According to HSE12s, a 2D slab of monoclinic arsenious oxide (C2) (3 layers thick) has a calculated Eg (direct) of 5.364 eV. Measurements on bulk As2O3 (monoclinic, P21/c) find a band gap of 4.0 eV.

At the r2SCAN+rVV10 level, triclinic C₁₂H₁₀O₁₆Tb₂ (P1̄) shows an elastic modulus c11 of 57.2 GPa, an elastic modulus c12 of 44.4 GPa, an elastic modulus c13 of 32.9 GPa, an elastic modulus c22 of 97.5 GPa, an elastic modulus c23 of 57.7 GPa and an elastic modulus c33 of 120 GPa.

At the PET-OMat-S (machine-learned potential) level, tetragonal B₂AlP₂As (I4̄m2) (remark: without LO-TO splitting) shows a highest-frequency Γ mode without LO–TO splitting of 680 cm^-1.

At the r2SCAN+SOC level, tetragonal GaAlPt₂Ge₂ (P4̄m2) shows an electronic density of states near the Fermi level (within about 0.4 eV) of 0.272 states/eV per atom and an enthalpy of mixing ΔH_mix from the F4̄3m end members PtAlGe and PtGaGe of -0.453 meV atom⁻¹.

At the r2SCAN+rVV10 level, monoclinic CuO₂F₃ (P2/m) shows a distance to the convex hull of 26 meV atom⁻¹, a cohesion energy of 3.21 eV atom⁻¹ and a theoretical density of 3.51 g/cm^3.

At the r2SCAN meta-GGA level, trigonal CuSrO₆I (P312) (ε_[11̄00] = -0.75%, uniaxial) shows a lowest optical phonon frequency at Γ (imaginary shown as negative) of 122.7 cm^-1.

At the r2SCAN meta-GGA level, Sr2RhPdIn4 (Amm2) shows a shear modulus G of 27.5 GPa, an elastic modulus of 70.7 GPa, a transverse contraction ratio of 0.28, a theoretical density of 7.18 g/cm^3, a bulk modulus of 50.7 GPa and a universal anisotropy index (5G_V/GR + KV/KR − 6) of 0.87.

At the r2SCAN meta-GGA level, orthorhombic NbTaZr (Imma) shows a DOS at the Fermi level (SOC included) of 1.70 per eV per atom and a cohesive energy per atom with spin-orbit coupling (SOC) of 6.42 eV atom⁻¹.

At the r2SCAN + spin-orbit coupling level, tetragonal Pt₃MnTi₂ (P4/mmm) shows a local orbital moment on Ti for spin quantisation along the c axis of 0.005 Bohr magnetons and a mL(Ti) with spins along the a direction of 0.007 Bohr magnetons.

At the r2SCAN meta-GGA level, monoclinic calcium pyroniobate (C2/m) shows a specific heat at constant volume at 298 K of 0.555 J/(g K).

At the HSE06 + spin-orbit coupling level, conduction-band electrons in orthorhombic germanium(II) fluoride (P2₁2₁2₁) shows a max. power factor/τ (Seebeck magnitude ≥ 100 μV/K, T = 300 K) of 8.3 ×10¹⁰ W/(m K² s).

At the DD-RSH-CAM level, I on the Te site in α-gallium germanium telluride (remark: further charges may be stable) shows a transition level (-1/+1) above Ev of 0.90 eV and a transition level (-1/+1) below Ec of 0.09 eV.